Calculations on hexagonal Ba5Ga5Sn (P-6m2, #187) with r²SCAN+D3(BJ) yield a volume of the conventional unit cell (Z = 1) of 335.2 Å³.

Calculations on Rb2MoOBr5 (I4mm) with mBEEF yield a conventional cell volume (18 atoms) of 600.8 Å³ and a volume per atom of 33.38 Å³.